Calculations on holes trapped by the film itself in melt-quenched amorphous Al₀.₅N₀.₅ (mean over sites) with r2SCAN meta-GGA (remark: the same calculation in HSE06 failed its lab check in oxides; a learned potential made the glass) yield an E(2+/+) - E_VBM of -0.26 eV, an E(+/0) - E_VBM of 0.10 eV and an E(2+/0) - E_VBM of -0.08 eV. With r²SCAN+rVV10, we obtain for a BiITe/BiTeI van der Waals heterostructure an interlayer binding energy of 10.7 meV Å⁻², a vertical distance between the layers of 3.71 Å and an interlayer dipole step of -0.00209 eV.